Q: What does PBEsol give for MgZnCdHgTe4 (I-4)?
A: The volume of the conventional unit cell is 518.4 Å³ and the number of formula units Z is 2.

Q: What does r2SCAN give for orthorhombic FeB2 (iron diboride) (Pmmn, #59)?
A: The volume of the conventional unit cell (6 atoms) is 45.48 Å³.